Calculated properties

formula & space group & theory & result \\
\hline
PtLa & #63 & r2SCAN meta-GGA & unit cell volume (Z = 4) 202.2 Å³ \\
TaVO$_{4}$ & #65 & DFT (PBE) & unit cell volume (Z = 2) 135.4 Å³; volume per atom 11.29 Å³ \\